Computed values

According to hybrid DFT (HSE06), Ge substituting for S in zinc-blende CdS (F-43m) (1 in 16) has a total spin moment ms of the cell of 2 μ_B and a highest spin magnetic moment among all atomic sites of 0.531 μ_B. According to rMS-RPBEl, a Si atom occupying an Al lattice site (site 1 of 6) in ordered In0.25Al0.75As0.875Sb0.125 (P3m1, no. 156) (1 in 18) (remark: doubtful) has a total spin moment ms of the cell of 0.291 μ_B and a highest spin magnetic moment among all atomic sites of 0.038 μ_B. At the mTASK level, a Cr atom occupying a Pt lattice site in PtBr2I2 (C2/m, no. 12) (1 in 5) (remark: doubtful: the moment doesn't fit the electron count, so bands are partly filled on this k-mesh) shows a total spin moment ms of the cell of 2.154 μ_B and a highest spin magnetic moment among all atomic sites of 3.517 μ_B. According to DFT (LDA), a S atom occupying a N lattice site (site 3 of 5) in ordered In0.6Ga0.4N (R3m, no. 160) (20% S) (remark: doubtful) has a total spin moment ms of the cell of 0.284 μ_B and a highest spin magnetic moment among all atomic sites of 0.184 μ_B. According to DFT (r2SCAN), W substituting for Si in akimotoite (MgSiO3) (R-3) (1 in 8) has a total spin moment ms of the cell of 2 μ_B. At the r2SCAN+rVV10 level, a Ta atom occupying a Zr lattice site (site 4 of 4) in Sr4Zr4O11 (P1, no. 1) (1 in 8) (remark: doubtful: the moment doesn't fit the electron count, so bands are partly filled on this k-mesh) shows a total spin moment ms of the cell of 0.571 μ_B and a highest spin magnetic moment among all atomic sites of 0.105 μ_B. According to DFT (r2SCAN), a neutral Al vacancy (site 3 of 3) in Ga3Al4BN8 (Cm) (32-atom cell) (remark: doubtful: the cell, or its vacuum, may be too small for this result) has a total spin moment ms of the cell of 1 μ_B and a highest spin magnetic moment among all atomic sites of 0.406 μ_B. At the DFT (r2SCAN) level, As substituting for Se (next to 3 Bi) in Ca2Bi2Se5 (P-3m1) (5% As) (remark: doubtful: the moment doesn't fit the electron count, so bands are partly filled on this k-mesh) shows a total spin moment ms of the cell of 0.556 μ_B and a highest spin magnetic moment among all atomic sites of 0.109 μ_B. According to mTASK, a Pd atom occupying a vanadium lattice site in zircon-type ScVO4 (1 in 8) has a total spin moment ms of the cell of 1 μ_B and a highest spin magnetic moment among all atomic sites of 0.367 μ_B. According to mBEEF, a Zr atom occupying a Ca lattice site in Sr5Ca (Pmmn, no. 59) (1 in 4) (remark: doubtful: the moment doesn't fit the electron count, so bands are partly filled on this k-mesh) has a total spin moment ms of the cell of 9.497 μ_B and a highest spin magnetic moment among all atomic sites of 1.478 μ_B. According to DFT (r2SCAN), P substituting for Sb in FrMnSb (P4/nmm) (1 in 8) has a total spin moment ms of the cell of 0.000 μ_B and a highest spin magnetic moment among all atomic sites of 4.393 μ_B. According to TM, a neutral missing Ba atom (next to 5 Br and 1 Ge) in Ba4GeBr4 (C2/m, no. 12) (27-atom cell) (remark: doubtful: the moment doesn't fit the electron count, so bands are partly filled on this k-mesh) has a total spin moment ms of the cell of 1 μ_B and a highest spin magnetic moment among all atomic sites of 0.300 μ_B. According to DFT (r2SCAN), a Nb atom occupying an In lattice site in wurtzite InP (1 in 18) has a total spin moment ms of the cell of 2 μ_B and a highest spin magnetic moment among all atomic sites of 1.166 μ_B. According to DFT (PBEsol), Pb substituting for Sb (8-fold site) in YbMnSb2 (P4/nmm) (1 in 16) (remark: doubtful; 4f moments left out) has a total spin moment ms of the cell of 0.148 μ_B and a highest spin magnetic moment among all atomic sites of 3.187 μ_B. At the mBEEF level, a neutral Zn-on-In antisite (site 1 of 2) in ZnIn2SnO6 (R3) (40-atom cell) shows a total spin moment ms of the cell of 1 μ_B and a highest spin magnetic moment among all atomic sites of 0.104 μ_B. At the DFT (PBEsol) level, neutral interstitial Zr in ZrVSi2O7 (C2, no. 5) (33-atom cell) shows a total spin moment ms of the cell of 7 μ_B and a highest spin magnetic moment among all atomic sites of 2.442 μ_B. According to mBEEF, a Bi atom occupying a Se lattice site in ordered AgIn0.5Ga0.5SeTe (C2, no. 5) (1 in 8) has a total spin moment ms of the cell of 1 μ_B and a highest spin magnetic moment among all atomic sites of 0.262 μ_B. At the DFT (r2SCAN) level, Sr substituting for K in KAuH3 (I4/mmm) (1 in 8) (remark: doubtful) shows a total spin moment ms of the cell of 0.407 μ_B and a highest spin magnetic moment among all atomic sites of 0.019 μ_B. At the AM05 level, W substituting for Nb in Cr2TaNbC4 (R-3m) (1 in 4) (remark: doubtful: the cells may differ in a second way, such as a distortion that only some of them made, so their differences needn't come from the stated change) shows a total spin moment ms of the cell of 12.07 μ_B. At the DFT (PBEsol) level, a C atom occupying a N lattice site (site 2 of 6) in ScGa5N6 (P3m1, no. 156) (1 in 18) shows a total spin moment ms of the cell of 1 μ_B and a highest spin magnetic moment among all atomic sites of 0.328 μ_B. At the DFT (LDA) level, a Na atom occupying a Ge lattice site (site 2 of 2) in alpha-Ge3N4 (1 in 12) (remark: doubtful: the moment doesn't fit the electron count, so bands are partly filled on this k-mesh) shows a total spin moment ms of the cell of 2.726 μ_B and a highest spin magnetic moment among all atomic sites of 0.242 μ_B. According to r2SCAN+rVV10, Br substituting for Se (site 4 of 4) in InGaSe2 (P3m1) (1 in 16) (remark: doubtful: the moment doesn't fit the electron count, so bands are partly filled on this k-mesh) has a total spin moment ms of the cell of 0.556 μ_B and a highest spin magnetic moment among all atomic sites of 0.046 μ_B. At the DFT (r2SCAN) level, an As atom occupying a S lattice site (site 2 of 2) in Na3BS3 (C2/c, no. 15) (1 in 12) shows a total spin moment ms of the cell of 1 μ_B and a highest spin magnetic moment among all atomic sites of 0.246 μ_B. At the DFT (LDA) level, a neutral Se vacancy (6-fold site) in Ca2Al2Se5 (P-3m1) (36-atom cell) shows a total spin moment ms of the cell of 0.007 μ_B and a highest spin magnetic moment among all atomic sites of 0.000 μ_B. At the DFT (r2SCAN) level, a C atom occupying an O lattice site in zircon GdVO4 (1 in 24) shows a total spin moment ms of the cell of 44 μ_B and a highest spin magnetic moment among all atomic sites of 6.961 μ_B. According to DFT (r2SCAN), a Nb atom occupying a Zn lattice site in wurtzite ZnO (P6_3mc, no. 186) (1 in 18) (remark: doubtful: the moment doesn't fit the electron count, so bands are partly filled on this k-mesh) has a total spin moment ms of the cell of 2.037 μ_B and a highest spin magnetic moment among all atomic sites of 1.479 μ_B. According to DFT (r2SCAN), Cd substituting for In (site 1 of 2) in CsLaIn2I6 (R3) (25% Cd) has a total spin moment ms of the cell of 1 μ_B and a highest spin magnetic moment among all atomic sites of 0.471 μ_B. At the DFT (LDA) level, a Na atom occupying an In lattice site in zinc-blende InAs (1 in 16) (remark: doubtful) shows a total spin moment ms of the cell of 0.001 μ_B. According to DFT (r2SCAN), a Si atom occupying a Ga lattice site in ordered Sc0.25Ga0.25Al0.5N (Cmmm, no. 65) (1 in 4) (remark: doubtful) has a total spin moment ms of the cell of 0.403 μ_B and a highest spin magnetic moment among all atomic sites of 0.132 μ_B. According to PBEsol+D3(BJ), an As atom occupying a S lattice site (5-fold site) in Na2GeS3 (P2_1/c, no. 14) (1 in 12) has a total spin moment ms of the cell of 1 μ_B and a highest spin magnetic moment among all atomic sites of 0.340 μ_B. According to PBEsol+SOC, an Ir atom occupying a Ge lattice site in α-cristobalite GeO2 (P4_12_12, no. 92) (1 in 8) (remark: doubtful: the moment doesn't fit the electron count, so bands are partly filled on this k-mesh) has a total spin moment ms of the cell of 2.722 μ_B, a highest spin magnetic moment among all atomic sites of 1.581 μ_B and a largest magnitude of the atomic orbital moment μL of 0.399 μ_B. At the r2SCAN+rVV10 level, a Fe atom occupying a Hf lattice site in OII-HfO2 (1 in 8) shows a total spin moment ms of the cell of 4 μ_B and a highest spin magnetic moment among all atomic sites of 3.052 μ_B.